Computed values

We ran PBEsol on AlB2-type NbB2 (P6/mmm) and found that its mean density of states in a window of roughly ±0.2 eV centred on EF is 0.341 states/eV per atom and its avg. Fermi velocity vF is 8.244 10⁵ m/s. When tetragonal SrCd3Ga (I4mm) is calculated with r2SCAN+D3(BJ), the mean density of states in a window of roughly ±0.2 eV centred on EF is 0.428 states/eV per atom. When cubic V7Rh (Im-3m) is calculated with HSE06, the mean density of states in a window of roughly ±0.2 eV centred on EF is 0.967 states/eV per atom. We ran BEEF-vdW on trigonal CaAu2AgZn2 (P-3m1) and found that its mean density of states in a window of roughly ±0.2 eV centred on EF is 0.385 states/eV per atom. When tetragonal Ta8Hg (I4/mmm) is calculated with LDA (VWN), the mean density of states in a window of roughly ±0.2 eV centred on EF is 0.851 states/eV per atom. When orthorhombic Sc5Sb4Te (Immm) is calculated with r²SCAN, the mean density of states in a window of roughly ±0.2 eV centred on EF is 0.254 states/eV per atom. We ran AM05 on W2NbIr (Ama2) and found that its mean density of states in a window of roughly ±0.2 eV centred on EF is 1.010 states/eV per atom. We ran r²SCAN on tetragonal WPt4Ag3 (I4/mmm) and found that its mean density of states in a window of roughly ±0.2 eV centred on EF is 0.456 states/eV per atom, its polycrystalline shear modulus in the Voigt-Reuss-Hill approximation is 67.55 GPa, its VRH-averaged elastic modulus E is 180.7 GPa, its elastic modulus C11 is 253.2 GPa, its elastic modulus C12 is 151.9 GPa and its elastic modulus C13 is 155.5 GPa.